DFT results

NbPd9Cu2 in P4/mmm by r2SCAN -> electric field gradient V_zz at Nb -1.36 ×10²¹ V/m², asymmetry parameter of the electric field gradient at Nb 0.00, Nb NQCC (absolute value) 10.5 MHz, highest ν_NQR(Nb) 1.75 MHz, electric field gradient V_zz at Cu 0.20 ×10²¹ V/m², asymmetry parameter of the electric field gradient at Cu 0.00
CsFe(SO4)2 in P-3 by r2SCAN+U -> electric field gradient V_zz at S -2.85 ×10²¹ V/m², asymmetry parameter of the electric field gradient at S 0.00, S NQCC (absolute value) 4.79 MHz, highest ν_NQR(S) 2.39 MHz
MgAs4 in P4_12_12 by r2SCAN -> electric field gradient V_zz at Mg 1.89 ×10²¹ V/m², asymmetry parameter of the electric field gradient at Mg 0.13, Mg NQCC (absolute value) 9.10 MHz, highest ν_NQR(Mg) 2.72 MHz
CaYCuSe3 in P2_1/m by r2SCAN -> electric field gradient V_zz at Ca -1.09 ×10²¹ V/m², asymmetry parameter of the electric field gradient at Ca 0.99, Ca NQCC (absolute value) 1.07 MHz, highest ν_NQR(Ca) 0.206 MHz, electric field gradient V_zz at Y -0.82 ×10²¹ V/m², asymmetry parameter of the electric field gradient at Y 0.15
Ba2MnSi2O7 in P4_2/mnm by r2SCAN+U -> electric field gradient V_zz at Mn 3.87 ×10²¹ V/m², asymmetry parameter of the electric field gradient at Mn 0.00, Mn NQCC (absolute value) 30.9 MHz, highest ν_NQR(Mn) 9.27 MHz, electric field gradient V_zz at Si 3.36 ×10²¹ V/m², asymmetry parameter of the electric field gradient at Si 0.65
ZrSiSb in P4/nmm by r2SCAN -> electric field gradient V_zz at Zr -1.51 ×10²¹ V/m², asymmetry parameter of the electric field gradient at Zr 0.00, Zr NQCC (absolute value) 6.44 MHz, highest ν_NQR(Zr) 1.93 MHz, electric field gradient V_zz at Si -6.25 ×10²¹ V/m², asymmetry parameter of the electric field gradient at Si 0.00
Sr2CeTi2O7 in I4/mmm by r2SCAN+U -> electric field gradient V_zz at Sr -5.15 ×10²¹ V/m², asymmetry parameter of the electric field gradient at Sr 0.05, Sr NQCC (absolute value) 38.0 MHz, highest ν_NQR(Sr) 6.33 MHz, electric field gradient V_zz at Ti 2.66 ×10²¹ V/m², asymmetry parameter of the electric field gradient at Ti 0.41
TbCl2F in C2/c by r2SCAN -> electric field gradient V_zz at Cl -7.26 ×10²¹ V/m², asymmetry parameter of the electric field gradient at Cl 0.51, Cl NQCC (absolute value) 14.3 MHz, highest ν_NQR(Cl) 7.48 MHz, electric field gradient V_zz at F 5.88 ×10²¹ V/m², asymmetry parameter of the electric field gradient at F 0.37
U3Cu3Sb4 in I-43d by r2SCAN -> electric field gradient V_zz at Cu -0.47 ×10²¹ V/m², asymmetry parameter of the electric field gradient at Cu 0.37, Cu NQCC (absolute value) 2.52 MHz, highest ν_NQR(Cu) 1.29 MHz, electric field gradient V_zz at Sb -17.1 ×10²¹ V/m², asymmetry parameter of the electric field gradient at Sb 0.21
YScAl in P-62m by r2SCAN -> electric field gradient V_zz at Y 2.82 ×10²¹ V/m², asymmetry parameter of the electric field gradient at Y 0.99, electric field gradient V_zz at Sc -1.48 ×10²¹ V/m², asymmetry parameter of the electric field gradient at Sc 0.24, Sc NQCC (absolute value) 7.90 MHz, highest ν_NQR(Sc) 1.68 MHz
LuCmTe3 in Cmcm by r2SCAN+rVV10 -> electric field gradient V_zz at Lu -7.01 ×10²¹ V/m², asymmetry parameter of the electric field gradient at Lu 0.05, Lu NQCC (absolute value) 592 MHz, highest ν_NQR(Lu) 127 MHz
Ni2RhB in Cmcm by r2SCAN -> electric field gradient V_zz at Ni -1.10 ×10²¹ V/m², asymmetry parameter of the electric field gradient at Ni 0.05, Ni NQCC (absolute value) 4.30 MHz, highest ν_NQR(Ni) 2.15 MHz, electric field gradient V_zz at Rh -1.20 ×10²¹ V/m², asymmetry parameter of the electric field gradient at Rh 0.27